Task: estimate the r2SCAN meta-GGA result for SrLaN2 [C2/m].
Answer: electrons per atom (filled shells, La 5d) 1.8, band centre from the Fermi level (filled shells, La 5d) -2.40 eV, electrons per atom (filled shells, La 4f) 0.2, band centre from the Fermi level (filled shells, La 4f) -2.07 eV, electrons per atom (filled shells, N 2p) 4.0 and band centre from the Fermi level (filled shells, N 2p) -3.26 eV

Task: estimate the r2SCAN+rVV10 result for Zr2AsS2 [R-3m].
Answer: electrons per atom (filled shells, Zr 4d) 2.8, electrons per atom (filled shells, As 4s) 1.5, band centre from the Fermi level (filled shells, As 4s) -12.04 eV, electrons per atom (filled shells, As 4p) 3.9, band centre from the Fermi level (filled shells, As 4p) -4.05 eV and electrons per atom (filled shells, S 3p) 4.5

Q: What does r2SCAN meta-GGA give for Ti3Pt2Ga4 [C2/m]?
A: The electrons per atom (filled shells, Ga 4p) is 2.4 and the band centre from the Fermi level (filled shells, Ga 4p) is -3.80 eV.

Q: What does r2SCAN meta-GGA give for YMgSi2 [I41/amd]?
A: The electrons per atom (filled shells, Y 4d) is 2.3, the band centre from the Fermi level (filled shells, Y 4d) is -2.70 eV, the electrons per atom (filled shells, Si 3p) is 3.3 and the band centre from the Fermi level (filled shells, Si 3p) is -3.81 eV.

Task: estimate the r2SCAN meta-GGA result for LaAg2BiO2S2 [P4mm].
Answer: electrons per atom (filled shells, S 3p) 4.9 and band centre from the valence band top (filled shells, S 3p) -2.26 eV

Q: What does r2SCAN meta-GGA give for Rb2K6Au2O [P-31m]?
A: The electrons per atom (filled shells, Rb 4p) is 6.0, the band centre from the Fermi level (filled shells, Rb 4p) is -13.70 eV, the electrons per atom (filled shells, K 3p) is 5.9, the band centre from the Fermi level (filled shells, K 3p) is -15.69 eV, the electrons per atom (filled shells, Au 5d) is 9.9 and the band centre from the Fermi level (filled shells, Au 5d) is -4.10 eV.

Task: estimate the r2SCAN+rVV10 result for CuHgUI6 [C2].
Answer: electrons per atom (filled shells, Cu 3d) 9.8, band centre from the Fermi level (filled shells, Cu 3d) -1.84 eV, electrons per atom (filled shells, Hg 5d) 10, band centre from the Fermi level (filled shells, Hg 5d) -6.95 eV, electrons per atom (filled shells, U 6d) 2.1 and electrons per atom (filled shells, U 5f) 3.1

Q: What does r2SCAN meta-GGA give for CaLaPt10 [Pmmm]?
A: The electrons per atom (filled shells, La 5d) is 2.0, the band centre from the Fermi level (filled shells, La 5d) is -3.38 eV, the electrons per atom (filled shells, La 4f) is 0.2, the band centre from the Fermi level (filled shells, La 4f) is -2.18 eV, the electrons per atom (filled shells, Pt 5d) is 9.0 and the band centre from the Fermi level (filled shells, Pt 5d) is -3.31 eV.